{"formula": "CoNi3", "sg": "#47", "xc": "DFT (r2SCAN)", "closest Co–Co contact distance [Å]": 2.44, "closest Ni–Ni contact distance [Å]": 2.44}
{"formula": "Ni6Pt2Sb", "sg": "#2", "xc": "DFT (r2SCAN)", "closest Ni–Ni contact distance [Å]": 2.55, "nearest-neighbour bond length d(Ni–Pt) [Å]": 2.55, "nearest-neighbour bond length d(Ni–Sb) [Å]": 2.56}
{"formula": "Rb2AgNbS4", "sg": "Fddd", "xc": "r2SCAN+rVV10", "nearest-neighbour bond length d(Nb–S) [Å]": 2.29, "nearest-neighbour bond length d(Ag–S) [Å]": 2.54, "nearest-neighbour bond length d(Rb–S) [Å]": 3.42}
{"formula": "ScAl", "sg": "#57", "xc": "DFT (r2SCAN)", "closest Al–Al contact distance [Å]": 2.66, "nearest-neighbour bond length d(Sc–Al) [Å]": 2.85}
{"formula": "Na4Ni3Sb2O10", "sg": "C2/m", "xc": "r2SCAN+U", "nearest-neighbour bond length d(Sb–O) [Å]": 1.97, "nearest-neighbour bond length d(Ni–O) [Å]": 2.06, "nearest-neighbour bond length d(Na–O) [Å]": 2.30}
{"formula": "V7Ru", "sg": "#229", "xc": "DFT (r2SCAN)", "nearest-neighbour bond length d(V–Ru) [Å]": 2.58, "closest V–V contact distance [Å]": 2.58}
{"formula": "MgNiAl", "sg": "#62", "xc": "DFT (r2SCAN)", "nearest-neighbour bond length d(Ni–Al) [Å]": 2.40, "nearest-neighbour bond length d(Mg–Ni) [Å]": 2.70}
{"formula": "La2MgPd", "sg": "P4/mmm", "xc": "DFT (r2SCAN)", "nearest-neighbour bond length d(La–Pd) [Å]": 3.17, "nearest-neighbour bond length d(La–Mg) [Å]": 3.49}
{"formula": "NiPt5Te12", "sg": "#12", "xc": "r2SCAN+rVV10", "nearest-neighbour bond length d(Ni–Te) [Å]": 2.60, "nearest-neighbour bond length d(Pt–Te) [Å]": 2.67}
{"formula": "Ba3PdO", "sg": "#15", "xc": "r2SCAN+rVV10", "nearest-neighbour bond length d(Ba–O) [Å]": 2.43, "nearest-neighbour bond length d(Ba–Pd) [Å]": 3.15}
{"formula": "VNiPt2", "sg": "#123", "xc": "DFT (r2SCAN)", "nearest-neighbour bond length d(Ni–Pt) [Å]": 2.66, "nearest-neighbour bond length d(V–Pt) [Å]": 2.66}
{"formula": "MnP-type rhodium silicide", "xc": "DFT (r2SCAN)", "nearest-neighbour bond length d(Rh–Si) [Å]": 2.41}